[r2SCAN meta-GGA] Cu3Au-type MnPt3, at a temperature of 600 K: 50% quantile of the κL-weighted phonon frequency distribution = 64 cm⁻¹, 90% quantile of the κL-weighted phonon frequency distribution = 139 cm⁻¹
[r²SCAN+U] Zn2GaV3O8 (space group R-3), at a temperature of 300 K: 50% quantile of the κL-weighted phonon frequency distribution = 70 cm⁻¹, 90% quantile of the κL-weighted phonon frequency distribution = 165 cm⁻¹
[r2SCAN meta-GGA] cubic strontium fluoride, at a temperature of 300 K: 50% quantile of the κL-weighted phonon frequency distribution = 77 cm⁻¹, 90% quantile of the κL-weighted phonon frequency distribution = 225 cm⁻¹
[r²SCAN+U] MnSbO4 (space group Cmmm), at 300 K: 50% quantile of the κL-weighted phonon frequency distribution = 114 cm⁻¹, 90% quantile of the κL-weighted phonon frequency distribution = 278 cm⁻¹
[r²SCAN+rVV10] MgInAlTe4 (space group I-4), at a temperature of 300 K: 50% quantile of the κL-weighted phonon frequency distribution = 29 cm⁻¹, 90% quantile of the κL-weighted phonon frequency distribution = 67 cm⁻¹
[r2SCAN meta-GGA] PdSeO3 (space group Pnma), at 300 K: 50% quantile of the κL-weighted phonon frequency distribution = 51 cm⁻¹, 90% quantile of the κL-weighted phonon frequency distribution = 150 cm⁻¹
[r2SCAN meta-GGA] Ba3In2(PO4)4 (space group P2_1/c), at a temperature of 600 K: 50% quantile of the κL-weighted phonon frequency distribution = 39 cm⁻¹, 90% quantile of the κL-weighted phonon frequency distribution = 188 cm⁻¹
[r²SCAN+rVV10] Cu2MoSe4 (space group I-42m), at a temperature of 300 K: 50% quantile of the κL-weighted phonon frequency distribution = 43 cm⁻¹, 90% quantile of the κL-weighted phonon frequency distribution = 90 cm⁻¹